Calculated properties

With GGA-PBEsol, we obtain for FrHO (Cmc21) a unit cell volume (12 atoms) of 224.3 Å³.
With r2SCAN+D3(BJ), we obtain for InGaS2 (R3m) a unit cell volume (hexagonal axes) of 284.7 Å³ and a number of formula units Z of 3.
With LDA, we obtain for rhodium metal (Fm-3m) a unit cell volume (4 atoms) of 53.02 Å³.
With HSE, we obtain for Ca4GeS5 (I4/mmm) a unit cell volume (20 atoms) of 451.0 Å³.
Calculations on SrGa (Cmcm) with r²SCAN yield a unit cell volume of 502.9 Å³ and a number of formula units Z of 8.
Calculations on Lu2CI2 (R-3m) with rev-vdW-DF2 yield a unit cell volume (hexagonal axes) of 377.4 Å³ and a number of atoms in the cell of 15.
With r²SCAN, we obtain for Mn3Fe4 (R3m) (remark: not the ground state; doubtful) a unit cell volume (hexagonal axes, Z = 3) of 280.2 Å³.
With r²SCAN, we obtain for Li6NIBr2 (C2/m) a unit cell volume (Z = 2) of 398.8 Å³.
Calculations on AgRu (Pm-3m) with MS2 yield a unit cell volume of 29.91 Å³ and a number of formula units Z of 1.
With SevenNet-0+D3(BJ) (machine-learned potential), we obtain for half-Heusler titanium nickel tin (F-43m) a unit cell volume of 202.5 Å³ and a number of atoms in the cell of 12.
With r2SCAN+rVV10, we obtain for Ag2TiNbS4 (P21/c) a unit cell volume of 1205 Å³, a number of atoms in the cell of 64 and a volume per atom of 18.83 Å³.
With r2SCAN+rVV10, we obtain for In2SnCl2Br2 (C2/m) a unit cell volume of 443.1 Å³ and a number of atoms in the cell of 14.
Calculations on Ni3W4S8Br6 (P312) with r2SCAN+rVV10 yield a unit cell volume of 446.0 Å³ and a number of atoms in the cell of 21.
Calculations on TiTa3 (R-3m) with GGA-PBEsol yield a unit cell volume (hexagonal axes) of 208.2 Å³ and a number of formula units Z of 3.
With MACE-MPA-0 (machine-learned potential), we obtain for ZnLa2C2 (I4/mmm) a unit cell volume of 199.7 Å³ and a number of atoms in the cell of 10.
Calculations on BaSr3S4 (P4/mmm) with LDA yield a unit cell volume of 217.0 Å³ and a number of formula units Z of 1.
With PBE+D3, we obtain for Zn6S4TeSe (R3) a unit cell volume (hexagonal axes) of 786.3 Å³ and a number of atoms in the cell of 36.
Calculations on K3Tl2Sn4 (Immm) with r²SCAN yield a unit cell volume of 1322 Å³ and a number of atoms in the cell of 36.
With SevenNet-0+D3(BJ) (machine-learned potential), we obtain for CFN (Imm2) a unit cell volume (6 atoms) of 92.06 Å³ and a volume per atom of 15.34 Å³.
With SevenNet-0 (machine-learned potential), we obtain for Ag3BiS4 (I-42m) (remark: doubtful: it relaxed to a cell whose proportions differ from the given one's by over 8%) a unit cell volume of 406.0 Å³ and a number of atoms in the cell of 16.
Calculations on Ru3IrNi2 (P3m1) with r²SCAN yield a unit cell volume (6 atoms) of 76.74 Å³.
Calculations on CoNi12Cu3 (P4/mmm) with r²SCAN yield a unit cell volume of 170.5 Å³, a number of atoms in the cell of 16 and a volume per atom of 10.66 Å³.
With SevenNet-l3i5+D3(BJ) (machine-learned potential), we obtain for YSc4GaN6 (P4mm) a unit cell volume of 139.5 Å³ and a number of atoms in the cell of 12.
With OFR2, we obtain for Nb6IrNi (Pm-3) a unit cell volume (Z = 1) of 131.3 Å³.
With SCAN+rVV10, we obtain for Mo10AlSn (C2/m) a unit cell volume (24 atoms) of 377.8 Å³.
With r2SCAN+rVV10, we obtain for 1T-zirconium(IV) sulfide (P-3m1) a unit cell volume (3 atoms) of 68.55 Å³ and a volume per atom of 22.85 Å³.
With GGA-PBEsol, we obtain for Co2Fe3Ni3 (P4mm) a unit cell volume of 85.37 Å³, a number of atoms in the cell of 8 and a volume per atom of 10.67 Å³.
Calculations on Rh3Pt7 (C2/m) with r²SCAN yield a unit cell volume of 298.4 Å³ and a number of atoms in the cell of 20.
With r²SCAN, we obtain for Ti2CuAl (P21/m) a unit cell volume of 121.5 Å³ and a number of formula units Z of 2.
With r²SCAN, we obtain for Sc2TiMnRh2 (P-3m1) a unit cell volume of 98.64 Å³, a number of atoms in the cell of 6 and a volume per atom of 16.44 Å³.
Calculations on Mg6Bi2N (Fm-3m) with r²SCAN yield a unit cell volume (Z = 4) of 731.9 Å³.
With GGA-PBE, we obtain for Mn3Pt4Ga (P4/mmm) a unit cell volume (8 atoms) of 117.9 Å³.